DFT results

1. CuInSiSe4 (I-4), at 600 K: r2SCAN+rVV10 intragrain lattice thermal conductivity along a for a grain size of 100 nm 1.3 W m⁻¹ K⁻¹, phonon thermal conductivity in the b direction inside one 100 nm grain 1.3 W m⁻¹ K⁻¹, phonon thermal conductivity in the c direction inside one 100 nm grain 1.8 W m⁻¹ K⁻¹
2. La3As2Te (Immm): r2SCAN+rVV10 calculated band gap E_g 0.00 eV
3. NdGa (Cmcm): DFT-r2SCAN ⟨V_Bader⟩(Nd) 24.1 Å³, ⟨V_Bader⟩(Ga) 28.7 Å³
4. La6Ni3Ag (P21/m): DFT-r2SCAN per-atom electron population of the occupied La(5d) states 2.3, lanthanum 5d band centre (filled states only, Fermi level at zero) -1.54 eV, per-atom electron population of the occupied La(4f) states 0.2, lanthanum 4f band centre (filled states only, Fermi level at zero) -1.47 eV, per-atom electron population of the occupied Ni(3d) states 8.8, nickel 3d band centre (filled states only, Fermi level at zero) -2.12 eV
5. TaIr (Cmmm), on the lattice of VIr: DFT-PBEsol lowest q = 0 optical phonon frequency ν_opt (minus sign if imaginary) 93.33 1/cm
6. Ra2PbO4 (I4/mmm): DFT-r2SCAN effective hole mass parallel to the ab plane 2.4 mₑ, m_h* along c 1.1 mₑ
7. Ca3NiTiO6 (R-3c): r2SCAN+U local magnetic moment on Ni 1.68 μB, local magnetic moment on O 0.04 μB
8. Cu3Au2Be2 (C2/m): DFT-r2SCAN per-atom electron population of the occupied Cu(3d) states 9.7, copper 3d band centre (filled states only, Fermi level at zero) -3.26 eV, per-atom electron population of the occupied Au(5d) states 9.6, gold 5d band centre (filled states only, Fermi level at zero) -5.45 eV
9. CdS2O3·2H2O (P21/c): r2SCAN+rVV10 phonon contribution to the Helmholtz free energy (T = 50 K) 154 meV atom⁻¹, phonon contribution to the Helmholtz free energy (T = 100 K) 152 meV atom⁻¹, phonon contribution to the Helmholtz free energy (T = 200 K) 143 meV atom⁻¹, phonon contribution to the Helmholtz free energy (T = 298 K) 127 meV atom⁻¹, phonon contribution to the Helmholtz free energy (T = 600 K) 52 meV atom⁻¹, phonon contribution to the Helmholtz free energy (T = 1000 K) -93 meV atom⁻¹
10. PuRuB4 (Cmmm): DFT-r2SCAN density ρ 10.48 g/cm³, signed distance to the hull of all other phases (positive above) -53 meV atom⁻¹, energy of cohesion 6.33 eV per atom, density of states at the Fermi energy 0.34 per eV per atom
11. Rh (111) in contact with X1 oxyorthosilicate-type La2SiO5 (100): r2SCAN+rVV10 with HSE06 band edges E_c − E_F at the interface 3.11 eV
12. Ag3SAt (P21): r2SCAN+rVV10 calculated direct gap E_g^dir 0.33 eV, calculated band-gap energy (incl. SOC) 0.06 eV, calculated lowest direct energy gap with spin–orbit effects 0.06 eV